First-principles data

Nd₃CuSnS₇ (space group P6₃, no. 173) was studied in DFT (r2SCAN) (remark: signs depend on the cell's orientation), where its piezoelectric stress coefficient e14 equals 0.04 C/m², its piezoelectric stress coefficient e15 equals 0.15 C/m², its piezoelectric stress coefficient e31 equals 0.23 C/m² and its piezoelectric stress coefficient e33 equals -1.36 C/m².
Within r²SCAN+U and HSE06, BaSr₂Mn₂Si₄O₁₄ (space group C2, no. 5) (remark: signs depend on the cell's orientation) is found to have a piezoelectric stress coefficient e14 of -0.02 C/m², a piezoelectric stress coefficient e16 of 0.35 C/m², a piezoelectric stress coefficient e21 of 0.34 C/m², a piezoelectric stress coefficient e22 of -0.15 C/m², a piezoelectric stress coefficient e23 of 0.11 C/m² and a piezoelectric stress coefficient e25 of -0.09 C/m².
Ca₃Lu₄O₉ (space group R3, no. 146) was studied in DFT (r2SCAN) (remark: signs depend on the cell's orientation), where its piezoelectric stress coefficient e11 equals -0.22 C/m², its piezoelectric stress coefficient e14 equals 0.02 C/m², its piezoelectric stress coefficient e15 equals 0.35 C/m², its piezoelectric stress coefficient e22 equals 0.03 C/m², its piezoelectric stress coefficient e31 equals 0.26 C/m² and its piezoelectric stress coefficient e33 equals -0.30 C/m².
Within DFT (r2SCAN), Ba₃Ga₃NbSi₂O₁₄ (space group P321, no. 150) (remark: signs depend on the cell's orientation) is found to have a piezoelectric stress coefficient e11 of -0.49 C/m² and a piezoelectric stress coefficient e14 of -0.05 C/m².
MgSc₂MoO₆ (space group P1, no. 1) was studied in r²SCAN+U and HSE06 (remark: signs depend on the cell's orientation), where its piezoelectric stress coefficient e21 equals 0.02 C/m², its piezoelectric stress coefficient e22 equals 0.26 C/m², its piezoelectric stress coefficient e23 equals 0.15 C/m², its piezoelectric stress coefficient e24 equals 0.01 C/m², its piezoelectric stress coefficient e25 equals 0.01 C/m² and its piezoelectric stress coefficient e26 equals 0.16 C/m².
AgAl5Se8 (space group P-42m) was studied in r²SCAN+rVV10 and r²SCAN (remark: signs depend on the cell's orientation), where its piezoelectric stress coefficient e14 equals -0.09 C/m² and its piezoelectric stress coefficient e36 equals -0.18 C/m².
GaPSeS₃ (space group P1, no. 1) was studied in DFT (r2SCAN) (remark: signs depend on the cell's orientation), where its piezoelectric stress coefficient e31 equals -0.08 C/m², its piezoelectric stress coefficient e32 equals 0.11 C/m², its piezoelectric stress coefficient e33 equals 0.04 C/m², its piezoelectric stress coefficient e34 equals 0.03 C/m², its piezoelectric stress coefficient e35 equals 0.03 C/m² and its piezoelectric stress coefficient e36 equals -0.11 C/m².
Within r²SCAN and HSE06, La₃FeInS₇ (space group P6₃, no. 173) (remark: signs depend on the cell's orientation) is found to have a piezoelectric stress coefficient e14 of -0.06 C/m², a piezoelectric stress coefficient e15 of 0.05 C/m², a piezoelectric stress coefficient e31 of 0.05 C/m² and a piezoelectric stress coefficient e33 of -1.26 C/m².
CuBe₂GaSe₄ (space group I4̄2m, no. 121) was studied in DFT (r2SCAN) (remark: signs depend on the cell's orientation), where its piezoelectric stress coefficient e14 equals -0.19 C/m² and its piezoelectric stress coefficient e36 equals -0.10 C/m².
Ga₅As₂PS₃ (space group Pmm2, no. 25) was studied in DFT (r2SCAN) (remark: signs depend on the cell's orientation), where its piezoelectric stress coefficient e15 equals -0.28 C/m², its piezoelectric stress coefficient e24 equals -0.15 C/m², its piezoelectric stress coefficient e31 equals -0.17 C/m², its piezoelectric stress coefficient e32 equals 0.05 C/m² and its piezoelectric stress coefficient e33 equals 0.01 C/m².
Within DFT (r2SCAN), SrAg₂SiSeS₃ (space group P1, no. 1) (remark: signs depend on the cell's orientation) is found to have a piezoelectric stress coefficient e21 of 0.11 C/m², a piezoelectric stress coefficient e22 of -0.08 C/m², a piezoelectric stress coefficient e23 of -0.16 C/m², a piezoelectric stress coefficient e24 of -0.13 C/m², a piezoelectric stress coefficient e25 of 0.07 C/m² and a piezoelectric stress coefficient e26 of -0.06 C/m².
Rb3VO(CO3)(O2)2 (space group Cm) was studied in DFT (r2SCAN) (remark: signs depend on the cell's orientation), where its piezoelectric stress coefficient e11 equals 0.01 C/m², its piezoelectric stress coefficient e12 equals -0.12 C/m², its piezoelectric stress coefficient e13 equals 0.13 C/m², its piezoelectric stress coefficient e15 equals 0.12 C/m², its piezoelectric stress coefficient e24 equals -0.06 C/m² and its piezoelectric stress coefficient e26 equals -0.12 C/m².
BaSiB₂Se₆ (space group P1, no. 1) was studied in DFT (r2SCAN) (remark: signs depend on the cell's orientation), where its piezoelectric stress coefficient e11 equals 0.15 C/m², its piezoelectric stress coefficient e12 equals -0.10 C/m², its piezoelectric stress coefficient e13 equals 0.08 C/m², its piezoelectric stress coefficient e14 equals 0.08 C/m², its piezoelectric stress coefficient e15 equals 0.01 C/m² and its piezoelectric stress coefficient e16 equals 0.24 C/m².
Within r²SCAN+rVV10 and r²SCAN, Ag₃VTe₄ (space group P4̄3m, no. 215) (remark: signs depend on the cell's orientation) is found to have a piezoelectric stress coefficient e14 of -0.18 C/m².
Co₅FeS₈ (space group F4̄3m, no. 216) was studied in r²SCAN+U and HSE06 (remark: signs depend on the cell's orientation), where its piezoelectric stress coefficient e14 equals 0.23 C/m².
Within r²SCAN+rVV10 and HSE06, NbP₂S₆ (space group P1, no. 1) (remark: signs depend on the cell's orientation) is found to have a piezoelectric stress coefficient e31 of 0.00 C/m², a piezoelectric stress coefficient e32 of 0.01 C/m², a piezoelectric stress coefficient e33 of 0.01 C/m², a piezoelectric stress coefficient e34 of 0.02 C/m², a piezoelectric stress coefficient e35 of 0.00 C/m² and a piezoelectric stress coefficient e36 of -0.08 C/m².